Calculated properties

r2SCAN meta-GGA predicts that Sc2TiAuO (space group P4/mmm) has an ε″ (interband, 3 eV) of 7.9 and an ε″ (interband, 5 eV) of 9.2.